{"formula": "In3Al2N5", "sg": "Imm2, No. 44", "xc": "DFT-PBEsol", "volume of the unit cell [Å³]": 264.4, "number of formula units Z": 2}
{"formula": "VCr2Pt9", "sg": "P4/mmm, No. 123", "xc": "DFT-r2SCAN", "unit cell volume [Å³]": 177.4, "number of formula units Z": 1}
{"formula": "BaTiAs2O8", "sg": "P-3, No. 147", "xc": "DFT-HSE06", "volume of the unit cell [Å³]": 176.3, "number of atoms in the cell": 12}
{"formula": "RbCsO6", "sg": "Cmmm, No. 65", "xc": "MACE-MPA-0 (machine-learned potential)", "remark": "doubtful: it relaxed to a cell whose proportions differ from the given one's by over 8%", "unit cell volume [Å³]": 338.6, "number of formula units Z": 2}
{"formula": "Mn2CrAs2O9", "sg": "Iba2, No. 45", "xc": "PBE+U", "unit-cell volume (Z = 4) [Å³]": 878.6}
{"formula": "CuAgHgGeS4", "sg": "I-4", "xc": "DFT-HSE06", "volume of the unit cell [Å³]": 346.7, "number of atoms in the cell": 16}
{"formula": "AgSnN", "sg": "P63mc", "xc": "PET-OMat-S (machine-learned potential)", "unit cell volume (Z = 2) [Å³]": 101.6, "volume per atom [Å³]": 16.94}
{"formula": "AuAg5", "sg": "P4/mmm, No. 123", "xc": "EAM (force field)", "volume of the unit cell [Å³]": 101.9, "number of formula units Z": 1, "volume per atom [Å³]": 16.98}
{"formula": "SrPbSO6", "sg": "P312, No. 149", "xc": "DFT-r2SCAN", "unit cell volume (9 atoms) [Å³]": 121.0, "volume per atom [Å³]": 13.45}
{"formula": "Rb2Sn2Te3", "sg": "I213, No. 199", "xc": "DFT-PBE", "unit cell volume [Å³]": 1451, "number of formula units Z": 4, "volume per atom [Å³]": 51.83}
{"formula": "BaSrZnB2O6", "sg": "Cm, No. 8", "xc": "MACE-MPA-0 (machine-learned potential)", "cell volume [Å³]": 284.0, "number of formula units Z": 2}
{"formula": "TlNaCl2", "sg": "R-3m, No. 166", "xc": "PET-OMAD-S (machine-learned potential)", "unit-cell volume (hexagonal axes) [Å³]": 319.4, "number of formula units Z": 3}